Computed values

crystal; space group; system; method; one-dimensional root mean square displacement of lutetium atoms at 298 K (PBEsol) [Å]
Ga2Mg2Lu; I4/mmm; element: Lu; PBEsol, harmonic; 0.105